r2SCAN meta-GGA run on Ca2Rh3PtGe4 (space group P-4m2) finished: spectral width of the indefinite-permittivity range = 0.00 eV, avg. Im ε_inter for λ from 800 to 2500 nm = 45